{"formula": "tetragonal ordered CaGa0.8Al0.2", "sg": "P4/mmm", "xc": "r²SCAN", "conventional cell volume [Å³]": 245.1, "number of atoms in the cell": 10}
{"formula": "orthorhombic As2Mo", "sg": "Cmc21", "xc": "r²SCAN", "conventional cell volume (Z = 4) [Å³]": 205.2}
{"formula": "Ag4Hg3Sn2Se9", "sg": "Cm", "xc": "r2SCAN+rVV10", "conventional cell volume [Å³]": 1004, "number of atoms in the cell": 36, "volume per atom [Å³]": 27.90}
{"formula": "orthorhombic Ge5Si", "sg": "Pbam", "xc": "r2SCANh", "conventional cell volume (Z = 4) [Å³]": 545.8}